Formula  Space group  Theory  Volume [Å³/atom]
FeAsSe  P2₁  r2SCAN  15.8